Calculated properties

Task: estimate the r²SCAN result for WLuLaB6 in Pbam.
Answer: volume of the conventional unit cell (36 atoms) 407.5 Å³ and volume per atom 11.32 Å³